First-principles data

Formula  Symmetry  Theory  Result
K2LaNb6Cl18  R-3  r2SCAN meta-GGA  magnitude of e²qQ/h at the La site 0.430 MHz; highest La NQR frequency 0.092 MHz; principal component of the electric field gradient at the niobium site -6.58 ×10²¹ V/m²; electric field gradient asymmetry η at the niobium nucleus 0.36; magnitude of e²qQ/h at the Nb site 50.9 MHz; highest Nb NQR frequency 8.40 MHz
SrHfNi10  Pmmm  r2SCAN meta-GGA  magnitude of e²qQ/h at the Hf site 1969 MHz; highest Hf NQR frequency 420 MHz
LaCu3Se3  R-3  r2SCAN meta-GGA  magnitude of e²qQ/h at the Cu site 5.16 MHz; highest Cu NQR frequency 2.87 MHz; principal component of the electric field gradient at the selenium site 2.47 ×10²¹ V/m²; electric field gradient asymmetry η at the selenium nucleus 0.70
MgAuGa2  Cmcm  r2SCAN meta-GGA  magnitude of e²qQ/h at the Ga site 4.98 MHz; highest Ga NQR frequency 2.60 MHz
MnZn2Al  P4/mmm  r2SCAN meta-GGA  magnitude of e²qQ/h at the Zn site 7.82 MHz; highest Zn NQR frequency 2.29 MHz; principal component of the electric field gradient at the aluminum site 1.64 ×10²¹ V/m²; electric field gradient asymmetry η at the aluminum nucleus 0.00; magnitude of e²qQ/h at the Al site 5.82 MHz; highest Al NQR frequency 1.75 MHz
CaLaPd5Ge2  P4/mmm  r2SCAN meta-GGA  magnitude of e²qQ/h at the La site 1.74 MHz; highest La NQR frequency 0.373 MHz; principal component of the electric field gradient at the germanium site 5.34 ×10²¹ V/m²; electric field gradient asymmetry η at the germanium nucleus 0.00; magnitude of e²qQ/h at the Ge site 25.3 MHz; highest Ge NQR frequency 4.22 MHz
KH2SCl  Pmma  r²SCAN+rVV10  magnitude of e²qQ/h at the H site 0.132 MHz; highest H NQR frequency 0.104 MHz; principal component of the electric field gradient at the sulfur site -20.1 ×10²¹ V/m²; electric field gradient asymmetry η at the sulfur nucleus 0.67; magnitude of e²qQ/h at the S site 33.8 MHz; highest S NQR frequency 18.1 MHz
TaGaAl  Cmcm  r2SCAN meta-GGA  magnitude of e²qQ/h at the Ga site 34.7 MHz; highest Ga NQR frequency 18.0 MHz; principal component of the electric field gradient at the aluminum site 0.23 ×10²¹ V/m²; electric field gradient asymmetry η at the aluminum nucleus 0.63; magnitude of e²qQ/h at the Al site 0.823 MHz; highest Al NQR frequency 0.232 MHz